Computed values

## Cs₂Hg₂UCl₆ (No. 12)
r2SCAN+rVV10 results
ΔE_f: -1.81 eV per atom

## La₃Sb₂Te₃ (No. 139)
r2SCAN+rVV10 results
B_0: 51 GPa